Computed values

Calculations on the (10-11) surface of CsRb2BN2 (P63/mmc) with r²SCAN+rVV10 yield a γ_surf of 0.40 J/m^2.

With PBEsol, we obtain for the (11-20) surface plane of GeSiCSn (P3m1) (slab thickness = 3.7 Å) a γ_surf of 0.85 J/m^2.

With PBE, we obtain for the (211) surface plane of A15 Mo3Al (Pm-3n) a γ_surf of 2.87 J/m^2.

With r2SCAN, we obtain for the (10-12) surface plane of Pt6Sn2P (P-62m) a γ_surf of 0.70 J/m^2.

Calculations on the (311) surface plane of altaite (PbTe) with r²SCAN+rVV10 yield a γ_surf of 0.44 J/m^2.

With PBEsol, we obtain for the (11-20) surface plane of InNbSi2 (R3m) (slab thickness = 6.9 Å) a γ_surf of 1.13 J/m^2.

Calculations on the (0001) surface plane of trigonal Te (P3121) (slab thickness = 9.9 Å) with MACE-MPA-0 (machine-learned potential) (remark: doubtful) yield a γ_surf of 0.26 J/m^2.

With MACE-MPA-0+D3(BJ) (machine-learned potential), we obtain for the (11-20) surface of LaAgO2 (P63/mmc) (7.7 Å film) a γ_surf of 0.95 J/m^2.

Calculations on the (110) surface plane of ordered Ge0.5Si0.5O2 (I41md) (slab thickness = 4.3 Å) with SevenNet-0 (machine-learned potential) yield a γ_surf of 0.75 J/m^2.

With r2SCAN, we obtain for the (31-3) surface plane of HfZr2 (Cm) a γ_surf of 1.92 J/m^2.

With r²SCAN+rVV10, we obtain for the (010) surface plane of ordered NiGe0.5Si0.5 (Pmc21) (slab thickness = 11.3 Å) (remark: doubtful: it includes the strain energy of another functional's geometry) a γ_surf of 2.43 J/m^2.

With r2SCAN, we obtain for the (1-10) surface of Be4P6N12S (P1) (remark: may be polar) a γ_surf of 1.37 J/m^2.